Computed values

| Compound | Symmetry | Theory | Remark | Result |
|---|---|---|---|---|
| monoclinic Sn2Cu4Te5S | Cm, No. 8 | DFT (PBEsol) | - | cell volume 598.0 Å³; number of formula units Z 2 |
| orthorhombic Y2LaO4 | Cmcm, No. 63 | r2SCAN meta-GGA | - | cell volume (Z = 4) 414.7 Å³ |
| tetragonal LaAs2O4I | P4/mmm, No. 123 | SCAN | - | cell volume 132.4 Å³; number of formula units Z 1 |
| LiNiAl2 | Fm-3m | DFT (PBE) | - | cell volume 204.0 Å³; number of formula units Z 4; volume per atom 12.75 Å³ |
| NaAgSe | Cmme | MACE-MPA-0 (machine-learned potential) | doubtful: it relaxed to a cell whose proportions differ from the given one's by over 8% | cell volume 339.4 Å³; number of atoms in the cell 12; volume per atom 28.28 Å³ |
| AlCaLiF6 (LiCAF) | - | BLYP | - | cell volume 221.4 Å³; number of atoms in the cell 18 |
| monoclinic Pb2Pt2K | C2/m, No. 12 | r2SCAN meta-GGA | - | cell volume (Z = 2) 269.8 Å³ |
| trigonal SnCdSeTe | P3m1, No. 156 | rVV10 | - | cell volume (8 atoms) 270.3 Å³; volume per atom 33.78 Å³ |
| rhombohedral PtGeO2 | R-3m, No. 166 | r2SCAN meta-GGA | - | cell volume (hexagonal axes) 147.3 Å³; number of formula units Z 3; volume per atom 12.27 Å³ |
| monoclinic Zn3PbSeSTe2 | Cm, No. 8 | DFT (PBEsol) | - | cell volume (Z = 2) 422.7 Å³ |
| cubic ordered Al0.75In0.25Te | Pm-3m, No. 221 | DFT (PBEsol) | - | cell volume 204.5 Å³; number of atoms in the cell 8 |
| V-phase AlSc2Si2 | - | DFT (PBEsol) | - | cell volume (10 atoms) 169.8 Å³ |
| La2Mn2I | P-6m2 | DFT-LDA | - | cell volume (5 atoms) 119.4 Å³ |
| trigonal In3Rh2 | P-3m1, No. 164 | r2SCAN meta-GGA | - | cell volume 95.82 Å³; number of atoms in the cell 5; volume per atom 19.16 Å³ |
| rhombohedral ZnNiRhLa | R3m, No. 160 | PET-OMat-S (machine-learned potential) | - | cell volume (hexagonal axes) 233.6 Å³; number of formula units Z 3; volume per atom 19.47 Å³ |
| trigonal TiSiO4 | P-3m1, No. 164 | r2SCAN meta-GGA | - | cell volume (12 atoms) 241.3 Å³ |
| half-Heusler BiNiLu | - | SevenNet-l3i5 (machine-learned potential) | - | cell volume 262.7 Å³; number of formula units Z 4 |
| α-Mg3Bi2 | P-3m1 | r2SCAN+rVV10 | - | cell volume 137.9 Å³; number of formula units Z 1 |
| tetragonal AlGa4Sc5 | P4/mmm, No. 123 | r2SCAN meta-GGA | - | cell volume 187.2 Å³; number of formula units Z 1; volume per atom 18.72 Å³ |
| cubic FeTcZr2 | Fm-3m, No. 225 | r2SCAN meta-GGA | - | cell volume (Z = 4) 269.8 Å³; volume per atom 16.86 Å³ |
| rhombohedral Zn3Cd2Mg2O7 | R3m, No. 160 | BLYP+D3 | - | cell volume (hexagonal axes, Z = 3) 579.7 Å³ |
| hexagonal V4Rb3CsF12 | P63/mmc, No. 194 | r2SCAN+U | - | cell volume 654.4 Å³; number of formula units Z 2 |
| AgBC | P63/mmc | DFT (PBEsol) | - | cell volume (Z = 2) 60.04 Å³ |
| tetragonal ZnRb2H4 | I4/mmm, No. 139 | DFT-LDA | - | cell volume (14 atoms) 205.4 Å³ |
| Cs2SnP2 | Ibam | r2SCAN+rVV10 | - | cell volume (Z = 4) 733.0 Å³ |
| Rb2GeClBr3 | Immm | MACE-MPA-0 (machine-learned potential) | - | cell volume (Z = 2) 520.1 Å³ |
| monoclinic Cu2WTa | Pm, No. 6 | DFT-LDA | - | cell volume (Z = 1) 54.61 Å³ |
| orthorhombic MoZrN2 | Pnma, No. 62 | r2SCAN meta-GGA | - | cell volume 176.3 Å³; number of formula units Z 4 |
| hexagonal VS | P-6m2, No. 187 | optB88-vdW | - | cell volume 26.76 Å³; number of formula units Z 1; volume per atom 13.38 Å³ |
| rock salt HfN | Fm-3m, No. 225 | DFT (PBE) | - | cell volume (8 atoms) 93.70 Å³ |
| orthorhombic UCe2LaO8 | Pmmm, No. 47 | r2SCAN+U | - | cell volume (12 atoms) 164.9 Å³; volume per atom 13.74 Å³ |
| monoclinic V2MnO6 | C2/c, No. 15 | r2SCAN+U | - | cell volume (36 atoms) 505.1 Å³ |